Calculated properties

## Ge3 Ni2 Rh1 Sc3 (Amm2), +2.25% [001]/[010] shear strain
PBEsol results
calculated band gap: 0.0 eV

## As1 O4 Pd1 (Cm)
r²SCAN results
nearest neighbours (As–O): 1.73 Å
nearest neighbours (Pd–O): 1.95 Å